1. ordered ZnTe$_{0.25}$Se$_{0.75}$ (R3m): r²SCAN+rVV10 and r²SCAN elastic constant (C11) 108 GPa, elastic constant (C12) 43.4 GPa, elastic constant (C13) 37.2 GPa, elastic constant (C33) 116 GPa, elastic constant (C44) 24.5 GPa, elastic constant (C14) 10.1 GPa
2. GaCrF$_6$ (R$\bar{3}$): r²SCAN+U elastic constant (C11) 91.1 GPa, elastic constant (C12) -17.8 GPa, elastic constant (C13) 39.0 GPa, elastic constant (C33) 138 GPa, elastic constant (C44) 73.6 GPa, elastic constant (C14) -32.9 GPa
3. AuSn (Fm$\bar{3}$m): DFT-r2SCAN elastic constant (C11) 155 GPa, elastic constant (C12) 46.2 GPa, elastic constant (C44) 0.7 GPa
4. Ti$_4$ZnAlO$_2$ (P$\bar{6}$m2): DFT-r2SCAN elastic constant (C11) 277 GPa, elastic constant (C12) 85.0 GPa, elastic constant (C13) 114 GPa, elastic constant (C33) 270 GPa, elastic constant (C44) 114 GPa
5. Y$_3$MgIr$_3$Zn$_2$ (Amm2): DFT-r2SCAN elastic constant (C44) 40.3 GPa, elastic constant (C55) 52.3 GPa, elastic constant (C66) 54.1 GPa
6. ordered YIn$_{0.25}$Ga$_{0.75}$ (Pmm2): DFT-r2SCAN elastic constant (C11) 118 GPa, elastic constant (C12) 52.2 GPa, elastic constant (C13) 36.3 GPa, elastic constant (C22) 107 GPa, elastic constant (C23) 41.2 GPa, elastic constant (C33) 140 GPa
7. potassium lutetium double phosphate (K$_3$Lu(PO$_4$)$_2$) (P2$_1$/m): DFT-r2SCAN elastic constant (C44) 44.0 GPa, elastic constant (C55) 30.5 GPa, elastic constant (C66) 28.0 GPa, elastic constant (C15) -1.8 GPa, elastic constant (C25) 11.2 GPa, elastic constant (C35) -3.8 GPa
8. Sm$_3$NiGaS$_7$ (P6$_3$): DFT-r2SCAN elastic constant (C11) 110 GPa, elastic constant (C12) 34.3 GPa, elastic constant (C13) 49.8 GPa, elastic constant (C33) 99.3 GPa, elastic constant (C44) 38.6 GPa
9. C$_{12}$H$_8$FeMoN$_2$O$_4$ (P2$_1$/m): r²SCAN+rVV10 elastic constant (C44) 3.9 GPa, elastic constant (C55) 18.7 GPa, elastic constant (C66) 2.2 GPa, elastic constant (C15) -4.0 GPa, elastic constant (C25) -1.3 GPa, elastic constant (C35) 8.0 GPa
10. copper antimony disulfide (CuSbS$_2$) (C2/c): DFT-r2SCAN elastic constant (C46) 0.4 GPa
11. Mg$_2$CrV$_3$O$_8$ (R$\bar{3}$): r²SCAN+U elastic constant (C15) -0.6 GPa
12. CaNbAl$_{11}$ (C2/m): DFT-r2SCAN elastic constant (C44) 67.3 GPa, elastic constant (C55) 43.0 GPa, elastic constant (C66) 55.1 GPa, elastic constant (C15) -0.3 GPa, elastic constant (C25) 2.8 GPa, elastic constant (C35) 0.4 GPa
13. HfPd$_2$Au$_2$ (C2/m): DFT-r2SCAN elastic constant (C44) 86.9 GPa, elastic constant (C55) 48.3 GPa, elastic constant (C66) 83.7 GPa, elastic constant (C15) 11.0 GPa, elastic constant (C25) 1.8 GPa, elastic constant (C35) -10.3 GPa
14. SrMnNiAs$_2$ (I$\bar{4}$m2): DFT-r2SCAN elastic constant (C11) 121 GPa, elastic constant (C12) 27.4 GPa, elastic constant (C13) 45.7 GPa, elastic constant (C33) 69.7 GPa, elastic constant (C44) 25.7 GPa, elastic constant (C66) 29.9 GPa
15. Hg$_3$O$_2$Cl$_2$ (P2$_1$/c): DFT-r2SCAN elastic constant (C11) 82.4 GPa, elastic constant (C12) 48.0 GPa, elastic constant (C13) 43.0 GPa, elastic constant (C22) 83.8 GPa, elastic constant (C23) 55.2 GPa, elastic constant (C33) 88.4 GPa
16. Ti2V2Mo3 (C2/m): DFT-r2SCAN elastic constant (C46) 8.5 GPa
17. Ca$_3$V$_5$O$_{12}$ (C2/c): r²SCAN+U elastic constant (C46) 4.4 GPa
18. SmZrF$_7$ (P2$_1$/c): DFT-r2SCAN elastic constant (C46) -22.7 GPa
19. BaAg$_2$Al$_6$ (P4/mmm): DFT-r2SCAN elastic constant (C11) 122 GPa, elastic constant (C12) 14.7 GPa, elastic constant (C13) 49.0 GPa, elastic constant (C33) 103 GPa, elastic constant (C44) 54.3 GPa, elastic constant (C66) 2.5 GPa
20. La$_8$Rh$_5$Au (I$\bar{4}$): DFT-r2SCAN elastic constant (C16) -1.2 GPa
21. Ni2RuSe4 (P-1): DFT-r2SCAN elastic constant (C11) 194 GPa, elastic constant (C12) 70.3 GPa, elastic constant (C13) 84.7 GPa, elastic constant (C22) 151 GPa, elastic constant (C23) 49.7 GPa, elastic constant (C33) 199 GPa
22. Ca$_2$Mg$_{12}$Ga$_7$ (P$\bar{3}$): DFT-r2SCAN elastic constant (C11) 99.7 GPa, elastic constant (C12) 21.6 GPa, elastic constant (C13) 37.9 GPa, elastic constant (C33) 43.0 GPa, elastic constant (C44) 35.7 GPa, elastic constant (C14) -3.5 GPa
23. TlScP2S6 (Fdd2): r²SCAN+rVV10 (remark: elastically unstable) elastic constant (C44) 9.0 GPa, elastic constant (C55) -7.2 GPa, elastic constant (C66) 12.0 GPa
24. C$_{12}$H$_{12}$Cl$_2$CoN$_2$ (P$\bar{1}$): r²SCAN+rVV10 elastic constant (C44) 6.8 GPa, elastic constant (C55) 6.8 GPa, elastic constant (C66) 7.2 GPa, elastic constant (C14) 2.5 GPa, elastic constant (C15) 0.8 GPa, elastic constant (C16) -2.2 GPa
25. NiCo$_2$Se$_6$ (C2/m): r²SCAN+rVV10 (remark: elastically unstable) elastic constant (C46) 7.5 GPa
26. ZrRh$_2$Zn (Fm$\bar{3}$m): DFT-r2SCAN elastic constant (C11) 263 GPa, elastic constant (C12) 156 GPa, elastic constant (C44) 88.7 GPa
27. Mg2Hg (Pnma): DFT-r2SCAN elastic constant (C44) 26.8 GPa, elastic constant (C55) 11.6 GPa, elastic constant (C66) 26.0 GPa
28. ScZnAl (P$\bar{6}$m2): DFT-r2SCAN elastic constant (C11) 199 GPa, elastic constant (C12) 42.9 GPa, elastic constant (C13) 49.2 GPa, elastic constant (C33) 129 GPa, elastic constant (C44) 76.7 GPa
29. AgZnIn (P4/nmm): DFT-r2SCAN (remark: elastically unstable) elastic constant (C11) 76.2 GPa, elastic constant (C12) 78.8 GPa, elastic constant (C13) 61.7 GPa, elastic constant (C33) 88.4 GPa, elastic constant (C44) 47.3 GPa, elastic constant (C66) 47.3 GPa
30. SrGeV$_2$O$_8$ (C2/c): DFT-r2SCAN elastic constant (C44) 48.5 GPa, elastic constant (C55) 26.4 GPa, elastic constant (C66) 46.1 GPa, elastic constant (C15) 14.6 GPa, elastic constant (C25) 2.1 GPa, elastic constant (C35) -2.5 GPa
31. Y$_4$AgBiS$_8$ (R3m): r²SCAN+rVV10 and r²SCAN elastic constant (C11) 90.0 GPa, elastic constant (C12) 49.8 GPa, elastic constant (C13) 49.1 GPa, elastic constant (C33) 98.1 GPa, elastic constant (C44) 13.5 GPa, elastic constant (C14) 4.3 GPa
32. Cu$_6$AlSn (Pmm2): DFT-r2SCAN elastic constant (C44) 47.2 GPa, elastic constant (C55) 55.9 GPa, elastic constant (C66) 60.4 GPa